We ran HSE06+SOC on the junction between AlAs0.3125P0.6875 and ZnS0.6875Se0.0625Te0.25 on a (110) Ge substrate (remark: this method failed a lab check: barrier for electrons) and found that its conduction band offset E_c(second layer) − E_c(first layer) is 0.018 eV.